We ran r2SCAN on a Lu₅Pd₂Cu₂(112) slab (space group #139) and found that its E_vac − EF is 3.27 eV.
We ran r2SCAN on an YRuSi(100) slab (space group #62) (terminated by Y over Ru) and found that its E_vac − EF is 2.60 eV.
We ran r2SCAN+rVV10 on the (010) surface of LaYbSe3 (space group Cmcm) (ending in half a plane of La over 2 Se) and found that its E_vac − EF is 3.42 eV.
When the (10-10) surface of FeCoAs (space group P-62m) (ending in Fe over As) is calculated with r2SCAN, the E_vac − EF is 4.42 eV.